Computed values

When a vanadium-site vacancy in β-silver metavanadate [Cm] (site 2a at 0.87 0 0.3) is calculated with r2SCAN with HSE06 band edges (remark: further charges may be stable), the (−/2−) defect level above the top of the valence band is 2.12 eV, the (−/2−) defect level below the bottom of the conduction band is 0.73 eV, the (2−/4−) defect level above the top of the valence band is 2.36 eV, the (2−/4−) defect level below the bottom of the conduction band is 0.49 eV, the (4−/5−) defect level above the top of the valence band is 2.67 eV and the (4−/5−) defect level below the bottom of the conduction band is 0.19 eV.
When ordered Mg$_{0.8}$Zn$_{0.2}$Se [R3m] is calculated with DFT-r2SCAN, the n$_o$ is 2.164 and the refractive index for polarisation parallel to the c-axis is 2.132.
When CsSrMn2Cl8 [P-3] is calculated with DFT-HSE06, the theoretical band gap in one spin channel is 6.15 eV.
We ran r2SCAN+rVV10 shifted to the HSE06 gap on C9H16O [P31] and found that its RI at 589 nm (polarization ⊥ c) is 1.62 and its refractive index for 589 nm light polarised parallel to the c-axis is 1.61.